| Formula | Space group | System | Theory | Result |
|---|---|---|---|---|
| LiRu2P | Cmcm | - | DFT-PBEsol | atomic volume 13 Å³/atom |
| Ga2Co4Zr3 | C2/m, #12 | - | DFT (r2SCAN) | B0 125 GPa |
| Sc5Zn4Al | P4/mmm | (110) surface, 9.3 Å film | DFT (r2SCAN) | work function φ 3.9 eV |
| ZrRu4Al3 | P4/mmm | - | DFT (r2SCAN) | magnitude of the Ru quadrupole coupling constant 8.35 MHz; highest Ru NQR frequency 2.37 MHz |